Calculated properties

Q: What does r2SCAN + SOC give for holes in monoclinic SiP2O7 (remark: The holes are so heavy that they may hop rather than move in bands, which the calculation assumes)?
A: The highest power factor over relaxation time (300 K) is 6.7 ×10¹⁰ W/(m K² s), the highest power factor over relaxation time (600 K) is 6.1 ×10¹⁰ W/(m K² s) and the highest power factor over relaxation time (900 K) is 5.6 ×10¹⁰ W/(m K² s).

Q: What does DFT (r2SCAN) give for CuCo2La [Pmmn, orthorhombic]?
A: The quadrupole coupling size (Co) is 61.4 MHz, the highest NQR line (Co) is 13.1 MHz, the field gradient Vzz (Cu) is 5.20 ×10²¹ V/m², the field gradient's asymmetry (Cu) is 0.42, the quadrupole coupling size (Cu) is 27.7 MHz and the highest NQR line (Cu) is 14.2 MHz.

Q: What does DFT (PBEsol) give for PtNiTiSc3 [P4/mmm, tetragonal] ((1,1) superlattice) (remark: doubtful)?
A: The formation energy is -0.5 eV per atom.

Q: What does DFT (PBEsol) give for an AgMgSr2(110) slab [P4/mmm, tetragonal] (thickness t = 8.3 Å) (remark: doubtful)?
A: The density of states within about 0.2 eV of the Fermi level is 0.831 states/eV per atom.